Cu4C4N4SeS3 (space group Cm); PET-OMAD-S (machine-learned potential); unit-cell volume: 550.0 Å³; number of atoms in the cell: 32
indium aluminum nitride InAl₃N₄ (space group P3m1, No. 156); PET-MAD-S 1.6 (machine-learned potential); conventional cell volume (8 atoms): 93.16 Å³